## monoclinic Ni2P5O16 (P2/c)
r2SCAN+U results
mean net atomic charge of Ni from Bader analysis: 1.65 e
mean net atomic charge of P from Bader analysis: 3.88 e
mean net atomic charge of O from Bader analysis: -1.42 e

## orthorhombic K2PbI4 (Cmmm)
r2SCAN+rVV10 results
mean net atomic charge of K from Bader analysis: 0.83 e
mean net atomic charge of Pb from Bader analysis: 1.02 e
mean net atomic charge of I from Bader analysis: -0.67 e

## monoclinic C16H12CoO6 (P21/c)
r2SCAN+rVV10 results
mean net atomic charge of Co from Bader analysis: 1.45 e
mean net atomic charge of H from Bader analysis: 0.06 e
mean net atomic charge of C from Bader analysis: 0.32 e
mean net atomic charge of O from Bader analysis: -1.23 e

## monoclinic Fe2PdCl8 (C2/m)
r2SCAN+U+rVV10 results
mean net atomic charge of Fe from Bader analysis: 1.59 e
mean net atomic charge of Pd from Bader analysis: 0.73 e
mean net atomic charge of Cl from Bader analysis: -0.49 e